DFT results

## Al<sub>4</sub>Fe<sub>3</sub>Mn<sub>2</sub> (space group P-3m1), double counting: fixed, kelvin: 600, wavelength: 633
r2SCAN+DMFT at 600 K with a fixed double counting results
PM-phase bandgap E<sub>g</sub> in the DMFT calculation of optical spectra: 0.0 eV
633 nm optical reflectivity within DMFT: 51 %
optical absorption coefficient α at λ = 633 nm (DMFT): 58.3 per μm
conductivity spectral weight from 0 to 0.5 eV in DMFT, normalised to its band-theory value: 73 %
fraction of incident solar energy absorbed by the flat metal surface in DMFT: 45 %
T<sub>vis</sub> of a 10 nm metal film from DMFT: 30 %